SrIn8 in I4/mmm
functional: r2SCAN meta-GGA
magnetic moment: 0.00 μB per formula unit

antiperovskite Sm3SnC
functional: r2SCAN meta-GGA
remark: 4f moments left out
net moment per formula unit: 0.00 μB

Ti3Po2O10 in P-4m2
functional: HSE06 hybrid DFT
magnetic moment per formula unit: 0.00 μB

VBiO3 in Pnma
functional: DFT (PBEsol)
remark: another spin order may be lower
magnetic moment: 2.0 μB per formula unit

HgCrO2F4 in C2
functional: r²SCAN+rVV10
total spin moment: 0.00 μB per formula unit

Fe2Ni in I4/mmm
functional: DFT (PBE)
magnetic moment: 5.59 μB/formula unit

Ti2N2Se in Immm
functional: r²SCAN+rVV10
net moment per formula unit: 0.00 μB

LuSbTe in P4/nmm
functional: r²SCAN+rVV10
total magnetic moment per formula unit: 0.00 μB

Sc6TeO12 in R-3
functional: r2SCAN meta-GGA
total spin moment: 0.00 μB per formula unit

HfMn in Pm-3m
functional: r2SCAN meta-GGA
total spin moment: 2.4 μB per formula unit

Fe8Al3 in R-3m
functional: r2SCAN meta-GGA
total magnetic moment per formula unit: 19.52 μB

TlMn3Al7SnTe16 in P1
functional: HSE06 hybrid DFT
net magnetic moment: 13.00 μB/formula unit